Simulation summary

Compound & Space group & System & Theory & Remark & Result \\
\hline
NbCo₃ & Fmmm & - & r²SCAN & - & volume 12 Å³/atom \\
CsSrBiBr₆ & P312 & - & r²SCAN & - & softest optical mode frequency at q = 0 (negative if unstable) 13.83 cm⁻¹; average high-frequency dielectric constant 2.890; zero-frequency electronic refractive index (directional average) 1.700; optical anisotropy Δn (ne − no) -0.093 \\
C₂₀H₁₂FIO₂S & P1̄ & - & r2SCAN+rVV10 & - & distance to the convex hull 267 meV per atom; cohesive energy (E_coh) 5.29 eV/atom; density ρ 1.86 g/cm³; E_form (SOC) -0.066 eV/atom \\
strontianite (SrCO₃) & Pnma & positive charge carriers (holes) & r2SCAN + spin-orbit coupling & - & S at carrier concentration 1e+18 cm⁻³ and T = 900 K 807 uV/K; S at carrier concentration 1e+19 cm⁻³ and T = 900 K 608 uV/K; S at carrier concentration 1e+20 cm⁻³ and T = 900 K 410 uV/K; S at carrier concentration 1e+21 cm⁻³ and T = 900 K 212 uV/K \\
HfSeTe & F-43m & (100) surface, 9.7 Å film & HISS & - & calculated minimum direct band gap 0.591 eV \\
La₃AgSnS₇ & P6₃ & - & AMSET without the carriers' screening of phonons (r2SCAN's bands fitted to HSE06's, with spin-orbit coupling) & - & n-type carrier mobility at 900 K computed with AMSET 2 cm2/V·s; AMSET-calculated power factor (PF) at 900 K, maximised over electron concentration 3.6 μW/(cm K²); AMSET thermopower at n = 10¹⁹ cm⁻³ and T = 900 K -500 uV/K; peak dimensionless figure of merit for electron carriers at 900 K with an assumed phonon thermal conductivity κph 0.30; AMSET-calculated n-type mobility at 900 K along the axis with the second-highest mobility 1 cm2/V·s; 1/τ_POP (electrons, pure crystal, 900 K) 522.7 per ps \\
Pd₄CuGaP & P4/mmm & - & r²SCAN & - & ε2^inter(3 eV) 10; ε2^inter(5 eV) 6.5 \\
La₆InAgZn₄ & I4/mmm & +1.2% uniaxial strain along [001] & GGA-PBEsol & without LO-TO splitting & top zone-centre optical mode 137 cm⁻¹ \\
Zn₁₆Ti₁₆O₄₇Se & P1 & - & r2SCANh & - & magnetic moment per atom 0.0 μB/atom \\
NbIrSi & Pnma & positive charge carriers (holes) & r2SCAN + spin-orbit coupling & The undoped crystal's own electrons and holes change the coefficient by 10 μV/K or more up to 10²¹ per cm³ at 300 K, up to 10²¹ at 600 K and up to 10²¹ at 900 K, and the second set's often at heavier doping and lower temperature too. Those values, of which some even have their sign reversed, hang on the overlap, and on giving electrons and holes the same relaxation time. HSE06 gives these bands no gap & maximum power factor divided by relaxation time at 600 K 0.0070 ×10¹⁰ W/(m K² s); maximum power factor divided by relaxation time at 900 K 0.10 ×10¹⁰ W/(m K² s) \\
orthorhombic perovskite CaZrS₃ & - & zirconium antisite on the calcium site (Zr_Ca), in the growth that favours it most & r2SCAN with HSE06 band edges & further charges may be stable & defect formation energy ΔHD,q (q = +2, EF = EV) -2.94 eV; defect formation energy ΔHD,q (q = +1, EF = EV) -1.01 eV \\
Mn3O5F & C2/m & - & HSE & - & max abs(m) in Mn atomic spheres 3.15 Bohr magnetons; max abs(m) in O atomic spheres 0.10 Bohr magnetons \\